DFT results

## hafnium tin selenide (Hf5SnSe12) (space group F222)
PBE0 results
unit-cell volume: 1897 Å³
number of formula units Z: 4

## RbGd2F7 (space group R-3m)
DFT-PBE results
unit-cell volume (hexagonal axes): 519.3 Å³
number of formula units Z: 3
volume per atom: 17.31 Å³

## HfZrTa2O9 (space group C2/m)
DFT-HSE06 results
unit-cell volume: 735.8 Å³
number of formula units Z: 4

## O4SiSn (space group Cmmm)
DFT-PBEsol results
unit-cell volume (12 atoms): 119.5 Å³
volume per atom: 9.961 Å³

## Li-Pt-In compound Li2Pt2In (space group R-3m)
r²SCAN+rVV10 results
unit-cell volume (hexagonal axes): 229.8 Å³
number of atoms in the cell: 15

## Cr-Mn compound Cr3Mn4 (space group I4/mmm)
DFT-PBEsol results
unit-cell volume: 150.1 Å³
number of formula units Z: 2

## ruthenium hafnium germanide (Ru2HfGe) (space group Fm-3m)
DFT-r2SCAN results
unit-cell volume: 240.2 Å³
number of formula units Z: 4

## Ge3SnTe4 (space group P3m1)
DFT (LDA) results
unit-cell volume (8 atoms): 236.4 Å³